Rb3BiO3 (space group P213)
functional: r2SCAN with independent particles and HSE06's gap
Abbe coefficient: 19.9
spread in the absorption edge across light polarizations: 0.00 eV
IPA optical dielectric constant: 3.19
theoretical maximum solar cell efficiency for a film 500 nm thick: 0.0 %
α(589 nm): 0.00 per μm